Within r2SCAN+U, Ca5VO6 (C2/m, monoclinic) (temperature: 600 K) is found to have a size of cubic forces relative to harmonic forces in per cent for classical thermal motion of 21 and a 4ph percentage of the scattering rate of heat-carrying modes of 12.
In experiments on MnNiGe (TiNiSi type, Pnma), the ordered moment is 2.75 μB (for Mn). Within r2SCAN, MnNiGe (P-62m, hexagonal) is found to have a site-projected magnetic moment of Mn of 3.64 μ_B and a site-projected magnetic moment of Ni of 0.04 μ_B.
Within WC, CaSn2S3 (P-3m1, trigonal) is found to have a Debye temperature derived from elastic moduli of 324.6 K.
Al2Ge3N4 (R-3m, rhombohedral) was studied in r2SCAN, where its atomic volume equals 12.2 Å³ per atom.
Sc3GeN (P4/mbm) was studied in r2SCAN, where its shear modulus G equals 73.2 GPa, its Young's modulus E equals 183 GPa, its Poisson's ratio equals 0.25, its density equals 4.45 g/cc, its inverse volume compressibility equals 121 GPa and its universal anisotropy index A^U equals 0.02.
CuAuAl2Te4 (I-4) was studied in HSE06 with spin–orbit coupling, where its S_undoped(900 K) equals -517 μV/K.
Positive charge carriers (holes) in rubidium oxalate (Pbam, orthorhombic) was studied in r2SCAN with spin–orbit coupling (remark: The holes are so heavy that they may hop rather than move in bands, which the calculation assumes), where its Seebeck coefficient α for a doping density of 1e+18/cm³ at 900 K equals 841 μV/K, its Seebeck coefficient α for a doping density of 1e+19/cm³ at 900 K equals 642 μV/K, its Seebeck coefficient α for a doping density of 1e+20/cm³ at 900 K equals 444 μV/K and its Seebeck coefficient α for a doping density of 1e+21/cm³ at 900 K equals 245 μV/K.
Within r2SCAN shifted to the HSE06 gap, potassium tetratitanate (C2/m, monoclinic) is found to have a lowest photon energy with direct absorption coefficient α_dir ≥ 1 μm⁻¹ of 4.88 eV, a calculated E_onset − E_g of 0.07 eV, a lowest photon energy with direct absorption coefficient α_dir ≥ 10 μm⁻¹ of 5.20 eV, an absorption coefficient at 589 nm from direct transitions of 0.00 per μm and a limiting efficiency of a 0.5-micrometre-thick solar cell based on the direct absorption spectrum of 0.0 %.